Simulation summary

monoclinic Fe4SmLa3O12 (Pm) | r²SCAN+U | frequency of the softest optical mode at the Brillouin-zone center 85 cm-1
orthorhombic Mo4Gd4O11 (Pbam) | r2SCAN meta-GGA | frequency of the softest optical mode at the Brillouin-zone center 46 cm-1
rhombohedral MoV3O6 (R3) | r²SCAN+U | frequency of the softest optical mode at the Brillouin-zone center 205 cm-1